β-copper(II) pyrovanadate was studied in DFT (r2SCAN), where its total magnetic moment per formula unit equals 0.00 μB. Co₂PtAl (No. 47) was studied in DFT (PBE) (remark: another spin order may be lower), where its total magnetic moment per formula unit equals 2.45 μB. Within r2SCAN+rVV10, Na₂LiAlF₆ (No. 146) is found to have a total magnetic moment per formula unit of 0.00 μB. CrFeIr₄Ge₂ (No. 166) was studied in DFT (PBE) (remark: another spin order may be lower), where its total magnetic moment per formula unit equals 7.17 μB. Within DFT (r2SCAN), Ca₂Fe₂Ni₁₅ (No. 166) is found to have a total magnetic moment per formula unit of 14.73 μB. Within DFT (r2SCAN), MnGaSi (Pmma) is found to have a total magnetic moment per formula unit of 2.16 μB. TmMn₆Ge₆ (No. 191) was studied in DFT (r2SCAN) (remark: 4f moments left out), where its total magnetic moment per formula unit equals 0.00 μB. Within DFT (PBEsol), SrCaFeN2 (C2/m) is found to have a total magnetic moment per formula unit of 0.00 μB. NaCr₄Ru(CO)₂₀(C₂HNF₂)₃(CN)F₂ (No. 1) was studied in r2SCAN+rVV10, where its total magnetic moment per formula unit equals 0.00 μB. Within DFT (r2SCAN), Mn2Fe2AsS (Cmcm) (remark: the magnetic order is undecided) is found to have a total magnetic moment per formula unit of 6.34 μB. Within DFT (r2SCAN), Gd₂HfO₅ (No. 63) is found to have a total magnetic moment per formula unit of 0.00 μB. Within r2SCAN+U, ScCr(BO₃)₂ (No. 148) (remark: the magnetic order is undecided) is found to have a total magnetic moment per formula unit of 3.0 μB. Within HSE12, Co₃AgAl₄ (No. 156) (remark: another spin order may be lower) is found to have a total magnetic moment per formula unit of 5.46 μB. Within DFT (r2SCAN), TiNbI₈ (No. 5) (remark: another spin order may be lower) is found to have a total magnetic moment per formula unit of 1.0 μB. Within optB88-vdW, MnPdNi₆ (No. 187) (remark: another spin order may be lower) is found to have a total magnetic moment per formula unit of 7.38 μB. Within DFT (r2SCAN), KScSiO₄ (No. 82) is found to have a total magnetic moment per formula unit of 0.00 μB.